- Cu2B2SeS3 (C2): r2SCAN (remark: signs depend on the cell's orientation) electrons' part of the Pockels coefficient (r12) -0.29 pm/V, electrons' part of the Pockels coefficient (r52) 0.46 pm/V, electrons' part of the Pockels coefficient (r32) 0.47 pm/V, electrons' part of the Pockels coefficient (r63) 0.48 pm/V, electrons' part of the Pockels coefficient (r61) -0.28 pm/V, electrons' part of the Pockels coefficient (r43) 0.49 pm/V
- CdBe4Te5 (I-4m2): r²SCAN and r²SCAN+rVV10 (remark: signs depend on the cell's orientation) electrons' part of the Pockels coefficient (r51) 1.19 pm/V, electrons' part of the Pockels coefficient (r13) 1.23 pm/V
- lithium hydrazinium fluoroberyllate (Pna21): r2SCAN (remark: signs depend on the cell's orientation) electrons' part of the Pockels coefficient (r13) 0.13 pm/V, electrons' part of the Pockels coefficient (r51) 0.12 pm/V, electrons' part of the Pockels coefficient (r33) 0.37 pm/V, electrons' part of the Pockels coefficient (r23) 0.32 pm/V, electrons' part of the Pockels coefficient (r42) 0.32 pm/V
- Cu3NbTe2S2 (Cmm2): r2SCAN (remark: signs depend on the cell's orientation) electrons' part of the Pockels coefficient (r51) -1.87 pm/V, electrons' part of the Pockels coefficient (r33) 1.83 pm/V, electrons' part of the Pockels coefficient (r13) -1.60 pm/V, electrons' part of the Pockels coefficient (r23) 0.52 pm/V, electrons' part of the Pockels coefficient (r42) 0.52 pm/V
- Ba3Pb2(BO3)3Br (C2221): r2SCAN (remark: signs depend on the cell's orientation) electrons' part of the Pockels coefficient (r52) -0.35 pm/V, electrons' part of the Pockels coefficient (r41) -0.35 pm/V, electrons' part of the Pockels coefficient (r63) -0.35 pm/V
- Mg2ScNbO6 (R3): r2SCAN (remark: signs depend on the cell's orientation) electrons' part of the Pockels coefficient (r33) 2.38 pm/V, electrons' part of the Pockels coefficient (r51) 0.05 pm/V, electrons' part of the Pockels coefficient (r22) -0.55 pm/V, electrons' part of the Pockels coefficient (r13) 0.05 pm/V, electrons' part of the Pockels coefficient (r11) 0.19 pm/V, electrons' part of the Pockels coefficient (r41) 0.00 pm/V
- AlSiP (P3m1): r2SCAN (remark: signs depend on the cell's orientation) electrons' part of the Pockels coefficient (r33) 1.73 pm/V, electrons' part of the Pockels coefficient (r13) -0.43 pm/V, electrons' part of the Pockels coefficient (r51) -0.43 pm/V, electrons' part of the Pockels coefficient (r22) -0.52 pm/V
- bismuth vanadate (C2): r2SCAN (remark: signs depend on the cell's orientation) electrons' part of the Pockels coefficient (r43) 1.85 pm/V, electrons' part of the Pockels coefficient (r41) 0.38 pm/V, electrons' part of the Pockels coefficient (r22) 0.76 pm/V, electrons' part of the Pockels coefficient (r32) 1.55 pm/V, electrons' part of the Pockels coefficient (r52) 0.16 pm/V, electrons' part of the Pockels coefficient (r12) -0.83 pm/V
- Mg3HgSe4 (P-43m): r²SCAN and r²SCAN+rVV10 (remark: signs depend on the cell's orientation) electrons' part of the Pockels coefficient (r41) -2.11 pm/V
- MgZnTi2O6 (R3): r2SCAN (remark: signs depend on the cell's orientation) electrons' part of the Pockels coefficient (r33) -0.42 pm/V, electrons' part of the Pockels coefficient (r11) -0.35 pm/V, electrons' part of the Pockels coefficient (r41) 0.00 pm/V, electrons' part of the Pockels coefficient (r13) -0.12 pm/V, electrons' part of the Pockels coefficient (r22) 0.22 pm/V, electrons' part of the Pockels coefficient (r51) -0.15 pm/V
- Te2Se (R3m): r²SCAN and r²SCAN+rVV10 (remark: signs depend on the cell's orientation) electrons' part of the Pockels coefficient (r22) -0.29 pm/V, electrons' part of the Pockels coefficient (r33) -6.25 pm/V, electrons' part of the Pockels coefficient (r51) -0.78 pm/V, electrons' part of the Pockels coefficient (r13) -0.38 pm/V
- Zr2NiRuBi2 (I-42d): r2SCAN (remark: signs depend on the cell's orientation) electrons' part of the Pockels coefficient (r41) -1.71 pm/V, electrons' part of the Pockels coefficient (r63) -1.73 pm/V
- MgIn2TiO6 (R3): r2SCAN (remark: signs depend on the cell's orientation) electrons' part of the Pockels coefficient (r33) 0.09 pm/V, electrons' part of the Pockels coefficient (r13) -0.12 pm/V, electrons' part of the Pockels coefficient (r11) -0.95 pm/V, electrons' part of the Pockels coefficient (r51) -0.13 pm/V, electrons' part of the Pockels coefficient (r22) -0.26 pm/V, electrons' part of the Pockels coefficient (r41) 0.00 pm/V
- Al2SbP (I-42d): r²SCAN and r²SCAN+rVV10 (remark: signs depend on the cell's orientation) electrons' part of the Pockels coefficient (r41) 1.41 pm/V, electrons' part of the Pockels coefficient (r63) 1.41 pm/V
- SnP2Se3S3 (R3): r²SCAN and r²SCAN+rVV10 (remark: signs depend on the cell's orientation) electrons' part of the Pockels coefficient (r33) 4.31 pm/V, electrons' part of the Pockels coefficient (r22) -3.24 pm/V, electrons' part of the Pockels coefficient (r11) -2.13 pm/V, electrons' part of the Pockels coefficient (r13) -0.21 pm/V, electrons' part of the Pockels coefficient (r51) -0.35 pm/V, electrons' part of the Pockels coefficient (r41) 0.00 pm/V
- yttrium metaphosphate (Cc): r2SCAN (remark: signs depend on the cell's orientation) electrons' part of the Pockels coefficient (r42) -0.47 pm/V, electrons' part of the Pockels coefficient (r23) -0.47 pm/V, electrons' part of the Pockels coefficient (r11) -0.24 pm/V, electrons' part of the Pockels coefficient (r33) 0.18 pm/V, electrons' part of the Pockels coefficient (r13) 0.08 pm/V, electrons' part of the Pockels coefficient (r21) 0.03 pm/V